First-principles data

r²SCAN predicts that thortveitite-type Sc2Ge2O7 in C2/m has a total magnetic moment per formula unit of 0.00 μB.

r²SCAN predicts that YCo6 in P42/mnm has a total magnetic moment per formula unit of 9.82 μB.

HSE06 gives Bi12RhTa2IO28 in #1 a total magnetic moment per formula unit of 0.00 μB.

r2SCAN+rVV10 gives Cu2CrSe4 in #111 a total magnetic moment per formula unit of 0.00 μB.

r²SCAN gives Rb2Mg5B4N8 in #15 a total magnetic moment per formula unit of 0.00 μB.

PBE predicts that V3Ir5 in #38 has a total magnetic moment per formula unit of 0.00 μB.

mTASK gives AgFeCl3I in #1 (remark: another spin order may be lower) a total magnetic moment per formula unit of 5.00 μB.

optB86b-vdW+SOC gives Co2Si in #189 a total magnetic moment per formula unit of 1.40 μB.